DFT results

According to r2SCAN meta-GGA, CaY3Ag4 (P4/mmm) has a r2SCAN electron-phonon resistivity at 300 K in the lowest-resistivity direction, including any SOC correction of 17.52 μΩ-cm.

According to r2SCAN meta-GGA, AlBaPd$_2$ (Pmmn) has a r2SCAN electron-phonon resistivity at 300 K in the lowest-resistivity direction, including any SOC correction of 10.30 μΩ-cm.

According to r2SCAN meta-GGA, BeSc$_2$Si$_3$ (P6/mmm) (spin-orbit: if heavy) has a r2SCAN electron-phonon resistivity at 300 K in the lowest-resistivity direction, including any SOC correction of 17.96 μΩ-cm, a maximum-to-minimum directional resistivity ratio from r2SCAN with any spin-orbit coupling correction of 1.60, a phonon-limited resistivity at 77 K from the Ziman formula (r2SCAN, including any spin-orbit correction) of 1.77 μΩ-cm, a d ln ρ$_e$-ph/dT at T = 300 K (r2SCAN, SOC-corrected where applicable) of 0.421 % per K, a τ$_{Drude}$ (300 K, r2SCAN, SOC-corrected where applicable) of 27.0 fs and a Drude plasma energy at the r2SCAN level, with any correction for the spin-orbit interaction of 2.97 eV.

At the r2SCAN meta-GGA level, AlB$_6$Mg$_3$O (R3m) (spin-orbit: if heavy) shows a r2SCAN electron-phonon resistivity at 300 K in the lowest-resistivity direction, including any SOC correction of 6.84 μΩ-cm, a maximum-to-minimum directional resistivity ratio from r2SCAN with any spin-orbit coupling correction of 8.86, a phonon-limited resistivity at 77 K from the Ziman formula (r2SCAN, including any spin-orbit correction) of 0.20 μΩ-cm, a temperature coefficient of the phonon-limited resistivity at 300 K of 0.624 % per K, a τ$_{Drude}$ (300 K, r2SCAN, SOC-corrected where applicable) of 25.0 fs and a Drude plasma energy at the r2SCAN level, with any correction for the spin-orbit interaction of 4.49 eV.

According to r2SCAN meta-GGA, GeS$_3$Sc$_6$ (P2$_1$/m) has a r2SCAN electron-phonon resistivity at 300 K in the lowest-resistivity direction, including any SOC correction of 130.58 μΩ-cm.